crystal	space group	case	method	remark	result
Hg2InBi5	Cm	-	r²SCAN+rVV10	-	states at the Fermi level 0.37 per eV per atom
NaNd3GeS7	P63, hexagonal	-	DFT (r2SCAN)	without LO-TO splitting	highest zone-center phonon 425 cm-1
Cr2VMoO6	R3, rhombohedral	-	r²SCAN+U	-	calculated band gap 1.38 eV
γ0-lithium zinc silicate	-	temp. 300 K	DFT (r2SCAN)	-	lattice thermal conductivity 9.8 W/(m K); isotopically pure lattice thermal conductivity 10 W/(m K); lattice thermal conductivity in 100 nm grains 5.2 W/(m K); lattice thermal diffusivity 3.6 mm²/s; isochoric heat capacity 2.73 MJ/(m³ K); heat capacity weighted anharmonic linewidth percent of frequency 1.6
CsCu3MnSe4	P21/m, monoclinic	-	DFT (r2SCAN)	-	nearest neighbours (Mn–Se) 2.35 Å; nearest neighbours (Cu–Se) 2.37 Å; nearest neighbours (Cs–Se) 3.63 Å
Mg3ZnS4	P-43m, cubic	-	DFT (r2SCAN)	-	electronic permittivity by r2SCAN 4.13
C11H10ClNO2S	P-1, triclinic	-	hybrid DFT (HSE06)	-	calculated band gap 4.65 eV
HgBe7Te8	Pm, monoclinic	-	r²SCAN+rVV10	-	calculated band gap 1.15 eV
La6As3TeSe2	C2/m, monoclinic	-	r²SCAN+rVV10	-	elastic constant (C44) 73.1 GPa; elastic constant (C55) 32.6 GPa; elastic constant (C66) 27.6 GPa; elastic constant (C15) 21.8 GPa; elastic constant (C25) -11.2 GPa; elastic constant (C35) -8.7 GPa
ScMg8	I4/mmm, tetragonal	-	DFT (r2SCAN)	metallic, and in good metals electrons carry most of the heat	bulk over shear modulus 2.15; longitudinal sound speed 5.90 km/s; transverse sound speed 3.16 km/s; mean sound speed 3.53 km/s; Debye temperature 371 K; minimum lattice thermal conductivity 0.85 W/(m K)
NbSbO5	C2/c, monoclinic	-	DFT (r2SCAN)	-	rms displacement along one axis at 0 K (Nb) 0.034 Å; rms displacement along one axis at 0 K (Sb) 0.027 Å; rms displacement along one axis at 0 K (O) 0.058 Å
BaZnGa2Sn	Imm2, orthorhombic	-	DFT (r2SCAN)	-	reflectance (450 nm) 60 %; reflectance (550 nm) 57 %; reflectance (633 nm) 57 %; reflectance (650 nm) 57 %
YZrP2	R-3m, rhombohedral	-	DFT (r2SCAN)	-	mean interband ε2 from 800 to 2500 nm 6.4
Ba3In2P4	C2/c, monoclinic	-	hybrid DFT (HSE06)	-	calculated band gap 1.82 eV
Cs2ZnGeS4	Fddd, orthorhombic	-	r²SCAN+rVV10	-	electron mass (along c) 0.54 m_e; electron mass (along a) 0.60 m_e; electron mass (along b) 0.61 m_e
AgSb	P-1, triclinic	-	DFT (r2SCAN)	-	colour CIELAB (L*) 81; colour CIELAB (a*) -1; colour CIELAB (b*) -1; colour CIELAB (C*) 2
Cu5Au3Zn3	Cm, monoclinic	-	DFT (r2SCAN)	-	states at Fermi level with spin-orbit coupling 0.27 per eV per atom
amorphous Al2O3-SiO2-TiO2 (molar ratio 46:46.7:7.3)	-	-	r²SCAN+rVV10	a learned potential made the glass	Cahill-Pohl minimum thermal conductivity at 300 K 1.3 W/(m K); Cahill-Pohl minimum thermal conductivity at high temperature 1.5 W/(m K); longitudinal speed of sound 6.89 km/s; transverse speed of sound 3.84 km/s
tetragonal CsAuBr3 perovskite	I4/mmm	-	r²SCAN+SOC	The undoped crystal's own electrons and holes change the coefficient by 10 μV/K or more up to 10¹⁹ per cm³ at 600 K and up to 10¹⁹ at 900 K, and the second set's often at heavier doping and lower temperature too. Those values hang on the gap, and on giving electrons and holes the same relaxation time. r2SCAN usually makes a gap too narrow. HSE06 gives these bands a gap of 0.72 eV	undoped conductivity over relaxation time (a, 300 K) 0.0047 ×10¹⁸ per Ω m s; undoped conductivity over relaxation time (a, 600 K) 0.54 ×10¹⁸ per Ω m s; undoped conductivity over relaxation time (a, 900 K) 3.1 ×10¹⁸ per Ω m s; undoped conductivity over relaxation time (c, 300 K) 0.00026 ×10¹⁸ per Ω m s; undoped conductivity over relaxation time (c, 600 K) 0.031 ×10¹⁸ per Ω m s; undoped conductivity over relaxation time (c, 900 K) 0.18 ×10¹⁸ per Ω m s
film of AgGaTe2(103) on AgAlTe2(103), lattice match 3	-	-	hybrid DFT (HSE06)	not checked against measurements	valence offset (film less substrate) 0.27 eV; conduction offset (film less substrate) -0.62 eV
RbAgScCl6	C2	-	hybrid DFT (HSE06)	-	sizes of the largest moments within atomic spheres (Ag) 0.43 μB; sizes of the largest moments within atomic spheres (Cl) 0.14 μB
ScZnGaAl	Pmmm, orthorhombic	-	DFT (r2SCAN)	-	field gradient Vzz (Sc) -0.19 ×10²¹ V/m²; field gradient's asymmetry (Sc) 0.59; quadrupole coupling size (Sc) 1.03 MHz; highest NQR line (Sc) 0.213 MHz; field gradient Vzz (Zn) 2.52 ×10²¹ V/m²; field gradient's asymmetry (Zn) 0.86
Ti5Nb2	C2/c, monoclinic	-	DFT (r2SCAN)	-	width of hyperbolic range 0.00 eV; mean interband ε2 from 800 to 2500 nm 51
LaY2Ga4	Immm, orthorhombic	-	DFT (r2SCAN)	metallic, and in good metals electrons carry most of the heat	bulk over shear modulus 1.36; longitudinal sound speed 4.93 km/s; transverse sound speed 3.00 km/s; mean sound speed 3.32 km/s; Debye temperature 343 K; minimum lattice thermal conductivity 0.73 W/(m K)